Calculated properties

MgMoO4 [P4/nbm] / HSE06 hybrid DFT / volume of the unit cell 128.5 Å³ / number of atoms in the cell 12 / volume per atom 10.71 Å³
rhombohedral Cs4RbF6 [R-3c, #167] / r2SCAN meta-GGA / cell volume V (hexagonal axes) 1666 Å³ / number of formula units Z 6
cubic trivanadium silicide / DFT (PBEsol) / unit cell volume 100.5 Å³ / number of formula units Z 2
Ba2LaSbO6 [R-3] / DFT-LDA / volume of the conventional unit cell (hexagonal axes, Z = 3) 465.8 Å³
tetragonal titanium(IV) oxide [P42/nmc, #137] / DFT (PBE) / unit cell volume 61.34 Å³ / number of atoms in the cell 6 / volume per atom 10.22 Å³
orthorhombic Eu2PdGe [Amm2, #38] / r2SCAN meta-GGA / unit cell volume (Z = 2) 209.0 Å³
monoclinic ZrO2 [P21/c] / rigid-ion Morse (force field) / volume of the unit cell 141.6 Å³ / number of atoms in the cell 12
triclinic ZnNiSb2O5 [P-1, #2] / r2SCAN+U+rVV10 / cell volume V (72 atoms) 1002 Å³
monoclinic CaZnSn [C2/m, #12] / r2SCAN meta-GGA / cell volume V 287.5 Å³ / number of formula units Z 4
tetragonal Ba2Mo5O8N [P4/mmm, #123] / r2SCAN meta-GGA / cell volume 202.6 Å³ / number of formula units Z 1
orthorhombic Al3GaP4 [Amm2, #38] / GFN1-xTB (tight binding) / unit cell volume 363.6 Å³ / number of formula units Z 2
TiMnRhSi [F-43m] / PET-OMat-S (machine-learned potential) / unit-cell volume 204.9 Å³ / number of formula units Z 4 / volume per atom 12.81 Å³
InAlNSb [R3m] / PET-OMAD-S (machine-learned potential) / unit cell volume (hexagonal axes, 12 atoms) 256.3 Å³ / volume per atom 21.36 Å³
orthorhombic C13H12S2 [P21212, #18] / r2SCAN+rVV10 / volume of the conventional unit cell (Z = 2) 533.0 Å³ / volume per atom 9.870 Å³
tetragonal TaMo4Si [P42/mmc, #131] / r2SCAN meta-GGA / unit-cell volume 370.6 Å³ / number of formula units Z 4 / volume per atom 15.44 Å³
body-centered tetragonal indium metal / DFT (PBEsol) / volume of the unit cell (2 atoms) 51.96 Å³
tetragonal ordered Hg0.5Zn0.5Se [I-42d, #122] / r2SCAN meta-GGA / volume of the unit cell 413.3 Å³ / number of atoms in the cell 16
orthorhombic Ca3Cu2 [Cmc21, #36] / r2SCAN+rVV10 / volume of the unit cell 546.4 Å³ / number of formula units Z 4
tetragonal RuRh3Ga4 [P4/mmm, #123] / HSE12 / volume of the conventional unit cell (8 atoms) 106.8 Å³
B19 TiPd [Pmma, #51] / DFT (PBEsol) / unit-cell volume 60.39 Å³ / number of formula units Z 2
monoclinic BaSe6 [C2/c, #15] / DFT (PBEsol) / unit cell volume 758.9 Å³ / number of atoms in the cell 28
KNiMnS2 [P4/nmm] / r2SCAN meta-GGA / unit-cell volume (10 atoms) 196.5 Å³
orthorhombic Zr7TiSi4 [Amm2, #38] / r2SCAN meta-GGA / unit cell volume 454.4 Å³ / number of formula units Z 2 / volume per atom 18.93 Å³
LiZr3Ir4 [I4/mmm] / r2SCAN meta-GGA / unit cell volume 266.4 Å³ / number of atoms in the cell 16
cubic HfRh3 [Pm-3m, #221] / revPBE / cell volume V 62.32 Å³ / number of formula units Z 1
hexagonal Ti3Ru3As2P [P-62m, #189] / r2SCAN+rVV10 / volume of the conventional unit cell (9 atoms) 128.8 Å³
monoclinic Na7GdBe8AlO4(AsO4)7 [C2, #5] / r2SCAN meta-GGA / unit cell volume (112 atoms) 1361 Å³
tetragonal Ga4PAs2Sb [I-4, #82] / HSE06 hybrid DFT / unit cell volume 378.3 Å³ / number of formula units Z 2
cubic CsSrBiO3 [P213, #198] / r2SCAN meta-GGA / conventional cell volume (Z = 4) 581.3 Å³
hexagonal TlZr3N2 [P63/mmc, #194] / r2SCAN+rVV10 / cell volume V (Z = 2) 187.2 Å³ / volume per atom 15.60 Å³
triclinic In2HfO5 [P-1, #2] / r2SCAN meta-GGA / cell volume V (32 atoms) 401.6 Å³
cubic Ga4PBi3 [P-43m, #215] / r2SCAN meta-GGA / volume of the unit cell (Z = 1) 229.2 Å³ / volume per atom 28.65 Å³